Calculated properties

| Formula | Space group | Theory | Result |
|---|---|---|---|
| cubic CsIr2O6 | Fd-3m, cubic | PBEsol | conventional cell volume 1031 Å³; number of formula units Z 8 |
| rhombohedral TaMoC2 | R-3m, rhombohedral | PBE | conventional cell volume (hexagonal axes) 130.0 Å³; number of formula units Z 3; volume per atom 10.84 Å³ |
| rhombohedral lunar caustic | R-3c, rhombohedral | r2SCAN | conventional cell volume (hexagonal axes) 389.4 Å³; number of atoms in the cell 30 |
| Ti2SSeTe2 | R3m | LDA | conventional cell volume (hexagonal axes, 18 atoms) 397.3 Å³ |
| tetragonal BeAl2Te4 | I-4, tetragonal | PET-OMat-S+D3(BJ) (machine-learned potential) | conventional cell volume 391.1 Å³; number of atoms in the cell 14 |
| tetragonal Ba2CaCu2O6 | I4/mmm, tetragonal | r2SCAN | conventional cell volume 304.5 Å³; number of formula units Z 2 |
| AlB2-type ScB2 | P6/mmm | r2SCAN | conventional cell volume (Z = 1) 30.30 Å³ |
| orthorhombic LaTiNO2 | Pmma, orthorhombic | r2SCAN | conventional cell volume 123.1 Å³; number of atoms in the cell 10 |
| rhombohedral diindium trisulfide | R-3m, rhombohedral | PET-OMat-S+D3(BJ) (machine-learned potential) | conventional cell volume (hexagonal axes, 15 atoms) 331.7 Å³; volume per atom 22.11 Å³ |
| triclinic Ba2Mg(CO3)2(C2O4) | P-1, triclinic | PBE0 | conventional cell volume (Z = 1) 218.4 Å³ |
| monoclinic Cd3HgTe3S | Cm, monoclinic | SevenNet-l3i5 (machine-learned potential) | conventional cell volume (16 atoms) 542.7 Å³ |
| monoclinic ZrW2N3 | Cm, monoclinic | PBEsol | conventional cell volume 127.4 Å³; number of formula units Z 2 |